Computed values

| formula | symmetry | case | method | formation energy E_f [eV] |
|---|---|---|---|---|
| Nb5Ga3 | I4/mcm | neutral Nb vacancy, Nb-rich | r²SCAN | 2.55 |